DFT results

We ran r²SCAN+U on Cr2Ag5F12 [C2/m, No. 12] and found that its bulk modulus is 59 GPa.